crystal; symmetry; theory; result
Ba2CuWO6; I4/mmm, no. 139; r2SCAN; net magnetization 0.00 μB per atom
Sc5NiPd2; Pbam, no. 55; r2SCAN; "interband ε_2 at 0.5 eV 65; interband ε_2 at 0.75 eV 41; interband ε_2 at 1 eV 36; interband ε_2 at 1.25 eV 31; interband ε_2 at 1.5 eV 22; interband ε_2 at 2 eV 14"